Q: What does DFT (r2SCAN) give for KSe4S4 (I-4, tetragonal)?
A: The unit-cell volume (Z = 2) is 580.0 Å³.

Task: estimate the DFT (PBE) result for PrCo2Sn9 (P6/mmm, hexagonal).
Answer: unit-cell volume (Z = 1) 299.2 Å³

Q: What does vdW-DF2 give for Tl2Hg3Se4 (C2/c)?
A: The unit-cell volume (Z = 4) is 1240 Å³ and the volume per atom is 34.45 Å³.

Task: estimate the hybrid DFT (HSE06) result for HfZrO4 (P21).
Answer: unit-cell volume 134.5 Å³ and number of atoms in the cell 12

Task: estimate the rev-vdW-DF2 result for Zr4SnTe10 (C2/m, monoclinic).
Answer: unit-cell volume 918.7 Å³ and number of formula units Z 2

Q: What does SG4 give for MgCdRh2N2 (P4/mmm, tetragonal)?
A: The unit-cell volume is 80.19 Å³ and the number of formula units Z is 1.

Q: What does r²SCAN+U give for chromium(III) oxide (Immm, orthorhombic)?
A: The unit-cell volume (Z = 2) is 102.3 Å³ and the volume per atom is 10.23 Å³.

Task: estimate the DFT (r2SCAN) result for Y2Fe2Ni15 (R-3m, rhombohedral).
Answer: unit-cell volume (hexagonal axes) 706.8 Å³ and number of atoms in the cell 57

Q: What does MACE-MPA-0 (machine-learned potential) give for NiAg3 (I4/mmm, tetragonal)?
A: The unit-cell volume (Z = 2) is 129.5 Å³ and the volume per atom is 16.19 Å³.

Q: What does DFT (r2SCAN) give for Nb5Ru6Cu (Immm, orthorhombic)?
A: The unit-cell volume (24 atoms) is 365.8 Å³.

Task: estimate the DFT (PBEsol) result for Sc2RuGeSi (C2/m, monoclinic).
Answer: unit-cell volume (Z = 4) 342.2 Å³ and volume per atom 17.11 Å³

Task: estimate the DFT (r2SCAN) result for Mg8S3O2SeTe2 (Pmm2, orthorhombic).
Answer: unit-cell volume 351.8 Å³, number of formula units Z 1 and volume per atom 21.99 Å³

Task: estimate the DFT (r2SCAN) result for scheelite-type lanthanum arsenate.
Answer: unit-cell volume 319.9 Å³, number of atoms in the cell 24 and volume per atom 13.33 Å³

Task: estimate the DFT (PBEsol) result for Ba6ZnIn3Ge4 (C2).
Answer: unit-cell volume 906.7 Å³ and number of formula units Z 2

Q: What does DFT (r2SCAN) give for Mn2NiAl3 (P-3m1, trigonal)?
A: The unit-cell volume (6 atoms) is 78.60 Å³.

Task: estimate the PET-OMAD-S (machine-learned potential) result for NbRu2Ta (Fm-3m).
Answer: unit-cell volume (16 atoms) 247.3 Å³

Q: What does r²SCAN+U give for TaMoO5 (C2/c)?
A: The unit-cell volume (Z = 4) is 339.4 Å³.

Task: estimate the Stillinger-Weber (force field) result for Cd3HgS4 (R3m).
Answer: unit-cell volume (hexagonal axes, 24 atoms) 597.8 Å³

Task: estimate the PET-OMat-S (machine-learned potential) result for MnPb2 (I4/mcm, tetragonal) (remark: not the ground state).
Answer: unit-cell volume (Z = 4) 287.7 Å³

Task: estimate the DFT (r2SCAN) result for δ-titanium dihydride.
Answer: unit-cell volume 85.47 Å³ and number of atoms in the cell 12

Q: What does DFT (r2SCAN) give for Y2RhPt (Fm-3m, cubic)?
A: The unit-cell volume is 328.3 Å³ and the number of atoms in the cell is 16.

Q: What does r²SCAN+rVV10 give for MgPdIn3 (P2_1/c, monoclinic)?
A: The unit-cell volume (20 atoms) is 415.2 Å³.

Q: What does BEEF-vdW give for ordered WSi0.5Ge0.5 (Pmmm, orthorhombic)?
A: The unit-cell volume is 61.06 Å³ and the number of atoms in the cell is 4.

Q: What does PET-OMat-S (machine-learned potential) give for In2GaSb2As (P3m1, trigonal)?
A: The unit-cell volume (12 atoms) is 386.5 Å³ and the volume per atom is 32.21 Å³.